DFT (r2SCAN) predicts that a TiPd3Al(010) slab (space group Cmcm) (terminated by 2 Pd over TiAl) has a work function φ of 4.70 eV.
DFT (r2SCAN) gives the (151) surface of FeIr5 (space group Cmmm) a work function φ of 5.16 eV.
DFT (r2SCAN) gives an ordered IrGe0.75Si0.25(100) slab (space group Pm) (terminated by half a plane of Ge over 2 Ir and Ge) a work function φ of 4.74 eV.
SCAN+rVV10 predicts that a TiTaAl4(010) slab (space group Cmcm) (thickness t = 12.2 Å) has a work function φ of 4.25 eV.
hybrid DFT (HSE06) gives an YPdZn(10-10) slab (space group P-62m) (thickness t = 6.2 Å) a work function φ of 3.15 eV.
DFT (r2SCAN) gives the (010) surface of FeRh6B3 (space group Cmc21) a work function φ of 4.58 eV.
DFT (r2SCAN) gives an Au5Ag4Zn4(110) slab (space group I4/m) (thickness t = 7.1 Å) a work function φ of 3.99 eV.
DFT-PBEsol predicts that an Y3Al5Si(30-32) slab (space group P-62m) has a work function φ of 3.78 eV.